Calculated properties

When the (321) surface of Mg5Tl2Ga (I4/mcm) is calculated with r2SCAN, the surface energy σ is 0.6 J m⁻².